Simulation summary

When AuHg (Pm-3m) is calculated with DFT-r2SCAN, the unit cell volume (2 atoms) is 39.26 Å³ and the volume per atom is 19.63 Å³. When hexagonal BaGaBO3Cl2 (P63/m, no. 176) is calculated with SevenNet-l3i5+D3(BJ) (machine-learned potential), the cell volume is 268.4 Å³ and the number of atoms in the cell is 16. We ran r2SCAN+D4 on orthorhombic AgCuSb2S4 (Pmc21, no. 26) and found that its unit-cell volume (Z = 2) is 349.3 Å³. When orthorhombic Cr2MnN (C2221, no. 20) is calculated with DFT-r2SCAN, the unit cell volume (16 atoms) is 187.2 Å³. We ran DFT (LDA) on cubic CoN (F-43m, no. 216) and found that its unit cell volume is 72.74 Å³ and its number of formula units Z is 4. When monoclinic In3Te4 (C2/m, no. 12) is calculated with rev-vdW-DF2, the unit-cell volume is 436.0 Å³ and the number of formula units Z is 2. When luzonite-type InGa3P4 is calculated with DFT-r2SCAN, the unit cell volume is 172.5 Å³, the number of formula units Z is 1 and the volume per atom is 21.56 Å³. We ran DFT-r2SCAN on triclinic W2Sb3O9(BO3) (P1, no. 1) and found that its unit cell volume (18 atoms) is 275.0 Å³. When trigonal Lu3SCl7 (P3m1, no. 156) is calculated with HSE06+D3, the cell volume (Z = 1) is 295.6 Å³ and the volume per atom is 26.87 Å³. When monoclinic Sc2SnS4 (C2/m, no. 12) is calculated with PET-OMat-S (machine-learned potential), the unit cell volume is 332.8 Å³ and the number of formula units Z is 2. When orthorhombic ordered Si0.5Ge0.5 (Amm2, no. 38) is calculated with DFT-r2SCAN, the unit cell volume is 343.4 Å³ and the number of atoms in the cell is 16. When NbSiC2 (P63mc) is calculated with MACE-MPA-0 (machine-learned potential), the volume of the conventional unit cell is 102.1 Å³ and the number of atoms in the cell is 8. We ran SevenNet-0 (machine-learned potential) on PdTe2 (P-3m1) and found that its volume of the unit cell is 76.93 Å³ and its number of atoms in the cell is 3. We ran DFT-r2SCAN on tetragonal VGe2 (I4/mmm, no. 139) and found that its conventional cell volume is 86.85 Å³ and its number of formula units Z is 2. We ran SevenNet-0 (machine-learned potential) on tetragonal SbO2 (P42/mnm, no. 136) and found that its volume of the unit cell (6 atoms) is 82.34 Å³ and its volume per atom is 13.72 Å³. When triclinic Cs2InBTe5 (P1, no. 1) is calculated with r2SCAN+rVV10, the cell volume V (Z = 2) is 699.7 Å³. We ran MACE-MPA-0 (machine-learned potential) on UCoSb (F-43m) and found that its unit cell volume is 252.3 Å³ and its number of atoms in the cell is 12. We ran SCAN+rVV10 on tetragonal Hf2NbAs (P4/mmm, no. 123) and found that its unit cell volume (4 atoms) is 73.37 Å³. We ran DFT-r2SCAN on hexagonal LiH (P63/mmc, no. 194) and found that its volume of the conventional unit cell is 37.48 Å³, its number of atoms in the cell is 4 and its volume per atom is 9.370 Å³. We ran DFT-r2SCAN on tetragonal Y2Pt3GaSn4 (P-4m2, no. 115) and found that its cell volume is 216.6 Å³, its number of formula units Z is 1 and its volume per atom is 21.66 Å³. We ran DFT-r2SCAN on V2ReO6 (P-31m) and found that its cell volume (Z = 1) is 90.18 Å³. We ran DFT-PBE on Sr2TiBiSe6 (P4/mmm) and found that its volume of the conventional unit cell is 298.0 Å³ and its number of atoms in the cell is 10. We ran r2SCAN+rVV10 on monoclinic Ac(OH)Br2 (P21/m, no. 11) and found that its volume of the unit cell (Z = 2) is 222.1 Å³. When monoclinic Sc3PSe2 (C2/c, no. 15) is calculated with DFT-r2SCAN, the cell volume is 478.6 Å³, the number of formula units Z is 4 and the volume per atom is 19.94 Å³.